First-principles data

Calculations on Tl4SiS4 (space group No. 9) with HSE06 with spin-orbit coupling yield a CB-edge spin splitting Δc from HSE06 of 70 meV, an energy gap Eg from the HSE06 hybrid functional with spin–orbit interaction of 2.22 eV, a single-axis spin fraction at the valence band edge in HSE06 of 76 %, a valence-band-edge spin splitting calculated with HSE06 of 7 meV, a coefficient of the k-linear term in the valence-band-edge spin splitting calculated with HSE06 of 0.11 eV Å and an Eg^dir − Eg (HSE06+SOC) of 0.30 eV. Measurements on Tl4SiS4 (phase not stated) find a band gap of 2.2 eV.